DFT results

- GaSnSe (R-3m): r2SCAN+rVV10 interband ε2 (0.5 eV) 8.9, interband ε2 (0.75 eV) 8.7, interband ε2 (1 eV) 4.5, interband ε2 (1.25 eV) 2.3, interband ε2 (1.5 eV) 2.6, interband ε2 (2 eV) 5.4
- Pd$_4$SnSe$_8$ (#216): DFT-r2SCAN interband ε2 (0.5 eV) 36, interband ε2 (0.75 eV) 43, interband ε2 (1 eV) 26, interband ε2 (1.25 eV) 17, interband ε2 (1.5 eV) 7.4, interband ε2 (2 eV) 14
- HfRu2Al10 (Cmcm): DFT-r2SCAN interband ε2 (0.5 eV) 53, interband ε2 (0.75 eV) 58, interband ε2 (1 eV) 45, interband ε2 (1.25 eV) 32, interband ε2 (1.5 eV) 28, interband ε2 (2 eV) 26
- BaCa2Pt9 (R-3m): DFT-r2SCAN interband ε2 (0.5 eV) 59, interband ε2 (0.75 eV) 54, interband ε2 (1 eV) 45, interband ε2 (1.25 eV) 42, interband ε2 (1.5 eV) 33, interband ε2 (2 eV) 26